Computed values

According to r²SCAN + spin-orbit coupling, Co₂Ni₈Zn in C2/m, #12 has a spin magnetisation of 0.87 T. According to r²SCAN + spin-orbit coupling, VFeNiAl in F4̄3m, #216 has a spin magnetisation of 0.49 T.